Calculated properties

When Mg2YPt2 in #139 is calculated with HISS, the lowest Γ-point phonon frequency excluding acoustic modes (imaginary reported as negative) is 84.79 cm^-1.

When Fr2WOCl5 in I4mm (at 8 GPa) is calculated with PET-MAD-S 1.6 (machine-learned potential), the lowest Γ-point phonon frequency excluding acoustic modes (imaginary reported as negative) is 41.50 cm^-1.